Computed values

With diffusion Monte Carlo on cohesion (with LDA's fixed nodes, against r²SCAN), we obtain for rhombohedral Al$_{10}$MgO$_{16}$ (space group R3m) a DMC correction to the cohesive energy of 0.00 eV per atom.

Calculations on glauberite (Na$_2$CaS$_2$O$_8$) with diffusion Monte Carlo on cohesion (with LDA's fixed nodes, against r²SCAN) yield a DMC correction to the cohesive energy of -0.06 eV per atom.

With diffusion Monte Carlo on cohesion (with LDA's fixed nodes, against r²SCAN), we obtain for rhombohedral Mg$_3$B$_2$Te$_6$ (space group R$\bar{3}$c) a DMC correction to the cohesive energy of 0.01 eV per atom.